formula	space group	system	method	unoccupied surface-state position below the conduction band edge [eV]	scalar surface stress ½ Tr f (positive if tensile) [N/m]
Na2SrMg(PO4)2	C2/c	(001) surface, ending in half a plane of Sr over O	DFT-r2SCAN	1.11	0.9
orthorhombic Sr2BN2Cl	Pnma	(100) slab, Cl-terminated, with Sr beneath	DFT-r2SCAN	0.19	1.0